CrRhAl2 (space group Fm-3m)
functional: r2SCAN meta-GGA
net magnetization: 0.69 T
spin polarization at the Fermi level: 65 %

C4H12BrN (space group #129)
functional: HSE06 hybrid DFT
theoretical direct gap Eg^dir: 6.16 eV
theoretical E_gap with SO coupling: 5.99 eV
theoretical direct band gap with SOC: 6.02 eV

RbNaSc2Cl8 (space group #148)
functional: r2SCAN+rVV10
electron effective mass m*: 20.00 mₑ

HfNbMo2 (space group #225)
functional: r2SCAN meta-GGA
hafnium 5d occupation number per atom: 3.0
occupied Hf 5d band center relative to the Fermi level: -1.82 eV
niobium 4d occupation number per atom: 4.1
occupied Nb 4d band center relative to the Fermi level: -1.89 eV
molybdenum 4d occupation number per atom: 5.3
occupied Mo 4d band center relative to the Fermi level: -1.71 eV

RbKS (space group #62), potassium interstitial, in the growth that favours it most
functional: r2SCAN+rVV10 with HSE06 band edges
energy of defect formation with the Fermi level at the gap centre: 0.40 eV

Rb3MoF8 (space group Cmc21)
functional: r2SCAN+U
shortest Mo–F distance: 1.94 Å
shortest Rb–F distance: 2.78 Å

CdSn (space group #221)
functional: r2SCAN meta-GGA
calculated density: 7.609 g/cm^3
nearest-neighbor distance averaged over all atoms: 3.200 Å
cell length a: 3.695 Å
average nearest-neighbor distance at the 8-coordinate Cd site: 3.200 Å

TiVN2 (space group #12), +1.5% uniaxial strain along [001]
functional: CHGNet 0.3.0 (machine-learned potential)
mean atomic volume: 9.3 Å³ per atom

Cd3SnS4 (space group #121)
functional: DFT (PBEsol)
formation energy per atom: -0.50 eV atom⁻¹

Ca4AgAl3 (space group Pmm2)
functional: r2SCAN meta-GGA
absorptive part of the interband relative permittivity at 3 eV: 4.1
absorptive part of the interband relative permittivity at 5 eV: 4.8

VW2CN2 (space group C2), at 15 GPa
functional: r2SCAN meta-GGA
density of states within about 0.2 eV of the Fermi energy: 0.329 states/eV per atom

melt-quenched amorphous Zr0.73Hf0.27O0.819N0.787
functional: r2SCAN+rVV10
remark: a learned potential made the glass; this method failed its lab check; its conductivities tend to be low
κAF(300 K): 0.911 W m-1 K-1
coefficient of thermal diffusivity at 300 K: 0.382 mm²/s

LaPO4 (space group P21/c)
functional: r2SCAN meta-GGA
root-mean-square displacement of lanthanum atoms along a at 298 K: 0.071 Å
√⟨u_b²⟩ of La at 298 K: 0.069 Å
rms thermal displacement of La atoms parallel to c at 298 K: 0.068 Å
root-mean-square displacement of phosphorus atoms along a at 298 K: 0.064 Å
√⟨u_b²⟩ of P at 298 K: 0.067 Å
rms thermal displacement of P atoms parallel to c at 298 K: 0.066 Å

PbCe2Cl2 (space group #164)
functional: r2SCAN+rVV10
electron effective mass in the ab plane: 4.2 mₑ
effective mass of electrons along the crystallographic c axis: 2.8 mₑ

NaCl-type CeO, no spin
functional: r2SCAN meta-GGA
bulk modulus K: 158 GPa

MnNb2O6 (space group #60)
functional: DFT-LDA
remark: in its own antiferromagnetic order
magnetization M: 0.00 μB/atom

CaSb4Te7 (space group #164)
functional: r2SCAN+rVV10
antimony 5s occupation number per atom: 1.9
centre of gravity of the occupied Sb 5s states with respect to the top of the valence band: -9.06 eV
antimony 5p occupation number per atom: 2.7
tellurium 5s occupation number per atom: 1.9
centre of gravity of the occupied Te 5s states with respect to the top of the valence band: -11.24 eV
tellurium 5p occupation number per atom: 4.4

Sr2ZnIn3 (space group Pmm2)
functional: r2SCAN meta-GGA
reflectivity for light of wavelength 450 nm: 40 %
reflectivity for light of wavelength 550 nm: 56 %
reflectivity for light of wavelength 633 nm: 70 %
reflectivity for light of wavelength 650 nm: 71 %

YAu7Al5 (space group #44)
functional: r2SCAN meta-GGA
formation energy per atom: -0.52 eV atom⁻¹

ZrTiSi (space group #139)
functional: r2SCAN meta-GGA
bulk modulus K: 134 GPa

InGaBr6 (space group C2)
functional: HSE06+D3(BJ)
lowest q = 0 optical phonon frequency ν_opt (minus sign if imaginary): 58.88 1/cm

YCuAl11 (space group C2/m)
functional: r2SCAN meta-GGA
absorptive part of the interband relative permittivity at 0.5 eV: 220
absorptive part of the interband relative permittivity at 0.75 eV: 133
absorptive part of the interband relative permittivity at 1 eV: 86
absorptive part of the interband relative permittivity at 1.25 eV: 57
absorptive part of the interband relative permittivity at 1.5 eV: 42
absorptive part of the interband relative permittivity at 2 eV: 28

Sc3ZrIr4 (space group #166)
functional: r2SCAN meta-GGA
absorptive part of the interband relative permittivity at 0.5 eV: 64
absorptive part of the interband relative permittivity at 0.75 eV: 38
absorptive part of the interband relative permittivity at 1 eV: 26
absorptive part of the interband relative permittivity at 1.25 eV: 27
absorptive part of the interband relative permittivity at 1.5 eV: 25
absorptive part of the interband relative permittivity at 2 eV: 12

Ti2TaGe6 (space group #21)
functional: r2SCAN meta-GGA
electric field gradient Vzz at Ti: 0.78 ×10²¹ V/m²
asymmetry parameter η of the Ti EFG tensor: 0.57
absolute value of the nuclear quadrupole coupling constant of titanium: 4.65 MHz
highest-frequency Ti NQR line: 0.961 MHz
electric field gradient Vzz at Ta: -3.51 ×10²¹ V/m²
asymmetry parameter η of the Ta EFG tensor: 0.28

AlThSbO6 (space group #149)
functional: r2SCAN meta-GGA
mh* (ab plane): 2.6 mₑ
hole effective mass along [001]: 2.6 mₑ

Tl2CdSnTe4 (space group #121), at 300 K
functional: r2SCAN+rVV10
κ_lat (a axis): 0.26 W m-1 K-1
b-axis lattice thermal conductivity: 0.26 W m-1 K-1
κph ∥ c: 0.63 W m-1 K-1

DyCuSb2 (space group #129), (001) slab, a half layer of Sb termination above Dy
functional: r2SCAN meta-GGA
E_surf: 0.70 J m-2

Pt4CuZnAl2 (space group #166)
functional: r2SCAN meta-GGA
real part ε1 of the complex permittivity for 633 nm light: -5.4
imaginary part of the dielectric function at 633 nm: 9.8

CsTmS2 (space group #166), magnesium-on-thulium substitution
functional: r2SCAN+rVV10 with HSE06 band edges
ZPL energy for electron capture by the 0 charge state: 2.41 eV
Franck-Condon shift dFC for capture of an electron by a center of charge 0: 0.79 eV
avg. phonon energy (e⁻ capture at q = 0): 26 meV
Huang–Rhys factor (lower bound) for electron capture in the 0 charge state: 30.6
classical energy barrier to non-radiative electron capture by the defect in charge state 0: 0.83 eV
PL band maximum ħω_max for radiative capture of a CBM electron in charge state 0: 1.62 eV

AgGaTeSe (space group #9)
functional: r2SCAN+SOC
remark: The undoped crystal's own electrons and holes change the coefficient by 10 μV/K or more up to 10¹⁸ per cm³ at 900 K, and the second set's often at heavier doping and lower temperature too. Those values hang on the gap, and on giving electrons and holes the same relaxation time. r2SCAN usually makes a gap too narrow. HSE06 gives these bands a gap of 1.20 eV
intrinsic conductivity normalised by the relaxation time τ at 600 K: 0.0024 ×10¹⁸ per Ω m s
intrinsic conductivity normalised by the relaxation time τ at 900 K: 0.050 ×10¹⁸ per Ω m s

MgAu5Ga (space group P4/mmm)
functional: r2SCAN meta-GGA
orbital-resolved DOS at EF for Au 5d (eV⁻¹ per Au atom): 0.096
orbital-resolved DOS at EF for Ga 4s (eV⁻¹ per Ga atom): 0.088
orbital-resolved DOS at EF for Ga 4p (eV⁻¹ per Ga atom): 0.54

FrAuBr2Cl (space group #139)
functional: HSE06 hybrid DFT
theoretical electronic band gap: 0.85 eV